First-principles data

With HSE06 with spin–orbit coupling, we obtain for holes in HP2-SiS2 [P21/c] a maximum PF/τ at 300 K of 7.3 ×10¹⁰ W/(m K² s) and a maximum PF/τ at 600 K of 9.1 ×10¹⁰ W/(m K² s).
With HSE06 with spin–orbit coupling, we obtain for p-type transport in Ca2Bi2O5 [P21/c] a maximum PF/τ at 300 K of 10 ×10¹⁰ W/(m K² s), a maximum PF/τ at 600 K of 25 ×10¹⁰ W/(m K² s) and a maximum PF/τ at 900 K of 38 ×10¹⁰ W/(m K² s).
With r2SCAN with spin–orbit coupling, we obtain for n-type carriers in Ca(PF6)F [P-1] a maximum PF/τ at 300 K of 3.4 ×10¹⁰ W/(m K² s), a maximum PF/τ at 600 K of 9.3 ×10¹⁰ W/(m K² s) and a maximum PF/τ at 900 K of 16 ×10¹⁰ W/(m K² s).
Calculations on n-type carriers in NiPd3S4 [P42/m] with r2SCAN with spin–orbit coupling (remark: The undoped crystal's own electrons and holes change the coefficient by 10 μV/K or more up to 10¹⁸ per cm³ at 300 K, up to 10¹⁹ at 600 K and up to 10²⁰ at 900 K, and the second set's often at heavier doping and lower temperature too. Those values hang on the gap, and on giving electrons and holes the same relaxation time. r2SCAN usually makes a gap too narrow. HSE06 gives these bands a gap of 1.06 eV) yield a peak τ-scaled power factor σS²/τ at 300 K under the constraint abs(S) ≥ 100 μV K⁻¹ of 3.6 ×10¹⁰ W/(m K² s) and a peak τ-scaled power factor σS²/τ at 600 K under the constraint abs(S) ≥ 100 μV K⁻¹ of 12 ×10¹⁰ W/(m K² s).
With r2SCAN with spin–orbit coupling, we obtain for p-type transport in Be2Si2As3P [C2] a maximum PF/τ at 300 K of 11 ×10¹⁰ W/(m K² s), a maximum PF/τ at 600 K of 37 ×10¹⁰ W/(m K² s) and a maximum PF/τ at 900 K of 71 ×10¹⁰ W/(m K² s).
Calculations on p-type transport in niter (potassium nitrate) with HSE06 with spin–orbit coupling (remark: The holes are so heavy that they may hop rather than move in bands, which the calculation assumes) yield a maximum PF/τ at 300 K of 13 ×10¹⁰ W/(m K² s) and a maximum PF/τ at 900 K of 14 ×10¹⁰ W/(m K² s).
Calculations on p-type transport in NASICON-type AgSn2(PO4)3 with HSE06 with spin–orbit coupling (remark: The holes are so heavy that they may hop rather than move in bands, which the calculation assumes) yield a maximum PF/τ at 300 K of 6.1 ×10¹⁰ W/(m K² s), a maximum PF/τ at 600 K of 6.4 ×10¹⁰ W/(m K² s) and a maximum PF/τ at 900 K of 5.5 ×10¹⁰ W/(m K² s).
Calculations on n-type carriers in tetragonal potassium azide with HSE06 with spin–orbit coupling yield a peak τ-scaled power factor σS²/τ at 300 K under the constraint abs(S) ≥ 100 μV K⁻¹ of 4.7 ×10¹⁰ W/(m K² s).
With r2SCAN with spin–orbit coupling, we obtain for electrons in ScNbPt2Sn2 [Pmn21] (remark: The undoped crystal's own electrons and holes change the coefficient by 10 μV/K or more up to 10¹⁸ per cm³ at 600 K and up to 10¹⁹ at 900 K, and the second set's often at heavier doping and lower temperature too. Those values hang on the gap, and on giving electrons and holes the same relaxation time. HSE06 gives these bands a gap of 0.88 eV) a maximum PF/τ at 300 K of 7.8 ×10¹⁰ W/(m K² s), a maximum PF/τ at 600 K of 20 ×10¹⁰ W/(m K² s) and a maximum PF/τ at 900 K of 32 ×10¹⁰ W/(m K² s).
With HSE06 with spin–orbit coupling, we obtain for n-type carriers in PtGeS3 [C2/m] a peak τ-scaled power factor σS²/τ at 300 K under the constraint abs(S) ≥ 100 μV K⁻¹ of 2.5 ×10¹⁰ W/(m K² s) and a peak τ-scaled power factor σS²/τ at 600 K under the constraint abs(S) ≥ 100 μV K⁻¹ of 7.1 ×10¹⁰ W/(m K² s).
Calculations on p-type transport in Pb2Bi2Se5 [P-3m1] with HSE06 with spin–orbit coupling yield a maximum PF/τ at 300 K of 24 ×10¹⁰ W/(m K² s).
With HSE06 with spin–orbit coupling, we obtain for n-type carriers in BiSbTe3 [R3m] a maximum PF/τ at 300 K of 6.7 ×10¹⁰ W/(m K² s), a maximum PF/τ at 600 K of 14 ×10¹⁰ W/(m K² s) and a maximum PF/τ at 900 K of 33 ×10¹⁰ W/(m K² s).
Calculations on n-type carriers in YMgScS4 [Imma] with HSE06 with spin–orbit coupling yield a peak τ-scaled power factor σS²/τ at 300 K under the constraint abs(S) ≥ 100 μV K⁻¹ of 2.7 ×10¹⁰ W/(m K² s) and a peak τ-scaled power factor σS²/τ at 600 K under the constraint abs(S) ≥ 100 μV K⁻¹ of 11 ×10¹⁰ W/(m K² s).
Calculations on n-type carriers in Pt3Ga7 [Im-3m] with r2SCAN with spin–orbit coupling (remark: The undoped crystal's own electrons and holes change the coefficient by 10 μV/K or more up to 10²¹ per cm³ at 300 K, up to 10²¹ at 600 K and up to 10²¹ at 900 K, and the second set's often at heavier doping and lower temperature too. Those values, of which some even have their sign reversed, hang on the overlap, and on giving electrons and holes the same relaxation time. HSE06 gives these bands no gap) yield a maximum PF/τ at 300 K of 0.067 ×10¹⁰ W/(m K² s), a maximum PF/τ at 600 K of 0.033 ×10¹⁰ W/(m K² s) and a maximum PF/τ at 900 K of 0.022 ×10¹⁰ W/(m K² s).
With r2SCAN with spin–orbit coupling, we obtain for p-type transport in Cu2Ga2TeS3 [C2] (remark: The undoped crystal's own electrons and holes change the coefficient by 10 μV/K or more up to 10¹⁸ per cm³ at 900 K, and the second set's often at heavier doping and lower temperature too. Those values hang on the gap, and on giving electrons and holes the same relaxation time. r2SCAN usually makes a gap too narrow. HSE06 gives these bands a gap of 1.74 eV) a peak τ-scaled power factor σS²/τ at 300 K under the constraint abs(S) ≥ 100 μV K⁻¹ of 9.9 ×10¹⁰ W/(m K² s).
With HSE06 with spin–orbit coupling, we obtain for electrons in HfS2 [P63/mmc] a maximum PF/τ at 300 K of 15 ×10¹⁰ W/(m K² s), a maximum PF/τ at 600 K of 41 ×10¹⁰ W/(m K² s) and a maximum PF/τ at 900 K of 78 ×10¹⁰ W/(m K² s).
Calculations on n-type carriers in Ga4GeSb2Se [I-42m] with r2SCAN with spin–orbit coupling (remark: The undoped crystal's own electrons and holes change the coefficient by 10 μV/K or more up to 10¹⁸ per cm³ at 600 K and up to 10¹⁹ at 900 K, and the second set's often at heavier doping and lower temperature too. Those values hang on the gap, and on giving electrons and holes the same relaxation time. r2SCAN usually makes a gap too narrow. HSE06 gives these bands a gap of 0.58 eV) yield a maximum PF/τ at 300 K of 3.7 ×10¹⁰ W/(m K² s), a maximum PF/τ at 600 K of 13 ×10¹⁰ W/(m K² s) and a maximum PF/τ at 900 K of 28 ×10¹⁰ W/(m K² s).
With HSE06 with spin–orbit coupling, we obtain for p-type transport in NaH2AsO4·H2O [P21/m] (remark: The holes are so heavy that they may hop rather than move in bands, which the calculation assumes) a maximum PF/τ at 300 K of 12 ×10¹⁰ W/(m K² s), a maximum PF/τ at 600 K of 13 ×10¹⁰ W/(m K² s) and a maximum PF/τ at 900 K of 13 ×10¹⁰ W/(m K² s).
With HSE06, we obtain for p-type transport in DyIrSi3 [I4mm] a maximum PF/τ at 300 K of 0.19 ×10¹⁰ W/(m K² s), a maximum PF/τ at 600 K of 0.63 ×10¹⁰ W/(m K² s) and a maximum PF/τ at 900 K of 0.91 ×10¹⁰ W/(m K² s).
Calculations on n-type carriers in ZnSnO3 (zinc metastannate) [R-3c] with r2SCAN with spin–orbit coupling yield a maximum PF/τ at 300 K of 1.9 ×10¹⁰ W/(m K² s), a maximum PF/τ at 600 K of 5.2 ×10¹⁰ W/(m K² s) and a maximum PF/τ at 900 K of 9.4 ×10¹⁰ W/(m K² s).
With r2SCAN with spin–orbit coupling, we obtain for p-type transport in CsLiSO3·2H2O [Cm] a maximum PF/τ at 300 K of 12 ×10¹⁰ W/(m K² s), a maximum PF/τ at 600 K of 16 ×10¹⁰ W/(m K² s) and a maximum PF/τ at 900 K of 15 ×10¹⁰ W/(m K² s).
With HSE06 with spin–orbit coupling, we obtain for p-type transport in ordered In0.5Al0.5S [C2/c] a maximum PF/τ at 300 K of 28 ×10¹⁰ W/(m K² s), a maximum PF/τ at 600 K of 58 ×10¹⁰ W/(m K² s) and a maximum PF/τ at 900 K of 79 ×10¹⁰ W/(m K² s).
Calculations on p-type transport in columbite-type magnesium metavanadate with r2SCAN with spin–orbit coupling yield a maximum PF/τ at 300 K of 9.5 ×10¹⁰ W/(m K² s), a maximum PF/τ at 600 K of 17 ×10¹⁰ W/(m K² s) and a maximum PF/τ at 900 K of 19 ×10¹⁰ W/(m K² s).
With r2SCAN with spin–orbit coupling, we obtain for n-type carriers in ZnO (zinc oxide) [P63mc] a maximum PF/τ at 300 K of 1.6 ×10¹⁰ W/(m K² s).
With r2SCAN with spin–orbit coupling, we obtain for n-type carriers in clinoenstatite-type magnesium metagermanate a maximum PF/τ at 300 K of 2.5 ×10¹⁰ W/(m K² s), a maximum PF/τ at 600 K of 7.0 ×10¹⁰ W/(m K² s) and a maximum PF/τ at 900 K of 13 ×10¹⁰ W/(m K² s).
With r2SCAN with spin–orbit coupling, we obtain for p-type transport in wurtzite-stannite copper cadmium germanium sulfide (remark: The undoped crystal's own electrons and holes change the coefficient by 10 μV/K or more up to 10¹⁹ per cm³ at 900 K, and the second set's often at heavier doping and lower temperature too. Those values hang on the gap, and on giving electrons and holes the same relaxation time. r2SCAN usually makes a gap too narrow. HSE06 gives these bands a gap of 1.67 eV) a maximum PF/τ at 300 K of 11 ×10¹⁰ W/(m K² s), a maximum PF/τ at 600 K of 28 ×10¹⁰ W/(m K² s) and a maximum PF/τ at 900 K of 43 ×10¹⁰ W/(m K² s).
Calculations on n-type carriers in Al2GeO4F2 [Pnma] with HSE06 with spin–orbit coupling yield a maximum PF/τ at 600 K of 7.7 ×10¹⁰ W/(m K² s) and a maximum PF/τ at 900 K of 14 ×10¹⁰ W/(m K² s).
With HSE06 with spin–orbit coupling, we obtain for n-type carriers in Ca4AsNSe [I4mm] a maximum PF/τ at 300 K of 3.0 ×10¹⁰ W/(m K² s), a maximum PF/τ at 600 K of 9.8 ×10¹⁰ W/(m K² s) and a maximum PF/τ at 900 K of 20 ×10¹⁰ W/(m K² s).
With HSE06 with spin–orbit coupling, we obtain for n-type carriers in NASICON-type NaSn2(PO4)3 [R-3] a maximum PF/τ at 300 K of 2.9 ×10¹⁰ W/(m K² s), a maximum PF/τ at 600 K of 8.1 ×10¹⁰ W/(m K² s) and a maximum PF/τ at 900 K of 15 ×10¹⁰ W/(m K² s).
Calculations on holes in Sn4GeTe5 [I4] with r2SCAN with spin–orbit coupling (remark: The undoped crystal's own electrons and holes change the coefficient by 10 μV/K or more up to 10¹⁹ per cm³ at 600 K and up to 10²⁰ at 900 K, and the second set's often at heavier doping and lower temperature too. Those values hang on the gap, and on giving electrons and holes the same relaxation time. r2SCAN usually makes a gap too narrow. HSE06 gives these bands a gap of 0.35 eV) yield a maximum PF/τ at 300 K of 23 ×10¹⁰ W/(m K² s), a maximum PF/τ at 600 K of 68 ×10¹⁰ W/(m K² s) and a maximum PF/τ at 900 K of 110 ×10¹⁰ W/(m K² s).
Calculations on holes in SrLaAgTe2S [Cmcm] with r2SCAN with spin–orbit coupling yield a maximum PF/τ at 300 K of 6.2 ×10¹⁰ W/(m K² s), a maximum PF/τ at 600 K of 16 ×10¹⁰ W/(m K² s) and a maximum PF/τ at 900 K of 28 ×10¹⁰ W/(m K² s).
With HSE06 with spin–orbit coupling, we obtain for p-type transport in Al2SnS4 [Cccm] a maximum PF/τ at 300 K of 8.3 ×10¹⁰ W/(m K² s), a maximum PF/τ at 600 K of 20 ×10¹⁰ W/(m K² s) and a maximum PF/τ at 900 K of 30 ×10¹⁰ W/(m K² s).